DFT results

Pt3Sn4 (C2/m) / r2SCAN+SOC (remark: doubtful: it includes the strain energy of another functional's geometry) / heat of formation -0.44 eV/atom
ordered ZnTe0.5S0.5 (#8), n-type carriers / r2SCAN + SOC / maximum S²σ/τ at 600 K for abs(S) ≥ 100 μV/K 4.3 ×10¹⁰ W/(m K² s) / maximum S²σ/τ at 900 K for abs(S) ≥ 100 μV/K 10 ×10¹⁰ W/(m K² s)
Tb3CuSiSe7 (#173), hydrogen interstitial defect (H(i)), in the growth that favours it most / r2SCAN with HSE06 band edges (remark: further charges may be stable) / midgap formation energy 1.79 eV
SmFeC2 (#38) / DFT-r2SCAN (remark: metallic, and in good metals electrons carry most of the heat) / bulk-to-shear modulus ratio 1.59 / P-wave velocity VP 6.10 km/s / transverse sound velocity 3.56 km/s / Debye velocity 3.95 km/s / θ_Debye 499 K / minimum lattice thermal conductivity κ_min 1.3 W/(m K)
RbTlSc2S4 (#187) / SevenNet-0 (machine-learned potential) / G_VRH 22.06 GPa / E_Hill 57.13 GPa / second-order elastic constant C11 77.00 GPa / second-order elastic constant C12 28.71 GPa / second-order elastic constant C13 29.67 GPa / second-order elastic constant C33 88.78 GPa
MgSc2MoO6 (#146), antimony on the magnesium site (Sb(Mg)), 1 in 4 / DFT-r2SCAN / net spin magnetization integrated over the cell 9 μ_B / highest spin magnetic moment among all atomic sites 1.719 μ_B
α-quartz SiO2 (P3221), Cd on Si's site / DFT-HSE06 / double acceptor level (-2/-1) above Ev 3.27 eV / double acceptor level (-2/-1) below Ec 4.54 eV
ordered LiZrIrSn0.5Ge0.5 (#115) / DFT-r2SCAN / volume per atom 16.1 Å³ per atom
MgCd2S3 (#71), +3% shear strain between [010] and [001] / DFT-r2SCAN / lowest q = 0 optical phonon frequency ν_opt (minus sign if imaginary) 82.39 1/cm / lattice thermal conductivity (κxx + κyy + κzz)/3 at 300 K 2.698 W/(m K) / isotopically pure lattice thermal conductivity κ_pure at 300 K, averaged over x, y and z 2.709 W/(m K)
CsSrInI6 (P312) / PET-MAD-S 1.6 (machine-learned potential) / heat of formation -1.48 eV/atom
Cu2ZnGeS4(001) [I-42m]/HfO2(010) [Pbca] / r2SCAN+rVV10 with HSE06 band edges / hole barrier from Cu2ZnGeS4 into HfO2 2.67 eV / electron barrier from HfO2 into Cu2ZnGeS4 -1.68 eV
C13H10ClNO2 (#2) / r2SCAN+rVV10 / m*h,a 1.6 m_e
ordered CdS0.5Se0.25Te0.25 (#99) / DFT-PBEsol / mean density of states in a window of roughly ±0.2 eV centred on EF 0.134 states/eV per atom
Cd3Zn2S4Se (R3m) / SG4 / volume per atom 23.1 Å³ per atom
cobalt orthoborate kotoite (001) surface, top layer Co, then 2 O, from the bulk band edges / DFT-HSE06 / surface ionization energy 6.25 eV
BaCa4Se5 (C2/m), at 300 K / r2SCAN+rVV10 / lattice thermal conductivity κL 4.3 W/(m K) / phonon thermal conductivity of the isotopically pure crystal 4.4 W/(m K) / lattice thermal conductivity at a grain size of 100 nm 2.9 W/(m K) / lattice contribution to the thermal diffusivity 3.0 mm²/s / volumetric heat capacity at constant volume 1.43 MJ/(m³ K) / anharmonic linewidth/frequency (heat-capacity-weighted, %) 1.2
Ba2PdCrO6 (#164) / DFT-r2SCAN / magnetization M 0.20 μ_B/atom
aragonite-type lanthanum borate (011) surface / DFT-r2SCAN / surface energy per unit area 0.95 J/m2
Ni3Te2Se4 (#12) / DFT-r2SCAN / bulk modulus K 73 GPa
Cu2WSe4 (P-42m) / r2SCAN+rVV10 / splitting of the top two valence bands 0.00 eV
Tl3Mn2ZrSe6 (#12) / r2SCAN+rVV10 / plasma frequency ωp 1.80 eV / rms band velocity at the Fermi level 3.20 ×10⁵ m/s / product of electrical resistivity ρ and carrier mean free path λ 53.9 ×10⁻¹⁶ Ω m² / minimum plasma energy ħω_p 1.41 eV / ωp,max 2.21 eV / resistivity × MFP along the best axis 40.0 ×10⁻¹⁶ Ω m²
CrW2Se4S2 (#7) / r2SCAN+rVV10 / elastic stiffness constant C11 46.5 GPa / elastic stiffness constant C12 15.1 GPa / elastic stiffness constant C13 18.1 GPa / elastic stiffness constant C22 190 GPa / elastic stiffness constant C23 36.2 GPa / elastic stiffness constant C33 184 GPa
MgAgZnAl2 (#107) / DFT-r2SCAN / Al NQCC (absolute value) 0.775 MHz / highest-frequency Al NQR line 0.232 MHz
Ti4PS5 (C2/m) / DFT-r2SCAN / shear modulus of elasticity 55.9 GPa / modulus of elasticity 136 GPa / Poisson's ratio σ 0.22 / mass per unit volume 3.56 g/cm3 / bulk modulus 79.1 GPa / Ranganathan–Ostoja-Starzewski anisotropy index 0.51